Q: What does r²SCAN give for CaNiIn4 in Cmcm?
A: The λ⟨ω²⟩ is 52.1 meV² and the r2SCAN logarithmically averaged phonon energy ħω_log, with the spin-orbit coupling correction if any is 10.6 meV.